Calculated properties

Boltzmann equation in r²SCAN+U predicts that O3 Si1 V1 (No. 148) (temperature: 300) (remark: without scattering by spins) has a mean phonon thermal conductivity κph at 300 K calculated using r2SCAN with a Hubbard U correction of 32.5 W/mK, a κ_lat along the lowest-conductivity axis (T = 300 K, BTE, r²SCAN+U) of 31.33 W/mK and a ratio of κph along the most conductive direction to that along the least conductive (300 K, Boltzmann equation, r²SCAN+U) of 1.05.